| Formula | Symmetry | Functional | Net spin moment (with spin-orbit coupling) [μB per formula unit] |
|---|---|---|---|
| Na8I3Br4 | C2/m, #12 | r2SCAN+rVV10 | 0.96 |
| Rb3LaPu2O9 | P3m1 | r²SCAN | 1.88 |
| Mn8TaSc3 | P1, #1 | r²SCAN | 0.18 |
| Ag6SbF12 | R-3, #148 | r²SCAN | 0.96 |
| PaZnBa2O6 | Fm-3m, #225 | r²SCAN | 0.52 |
| BiPd6Ba12 | Im-3, #204 | r²SCAN | 1.24 |
| IrY3Sr | P2_1/m, #11 | r²SCAN | 0.08 |
| Rb4BiPu3O12 | P-1 | r2SCAN+U | 2.82 |
| tetragonal Mn2Sb | P4/nmm | r²SCAN | 0.88 |
| Ga2IrSc6 | Immm, #71 | r²SCAN | 0.21 |
| Sn2AlZr5 | I4/mcm, #140 | r²SCAN | 0.73 |
| SnZn3La2 | Fmmm, #69 | r²SCAN | 0.81 |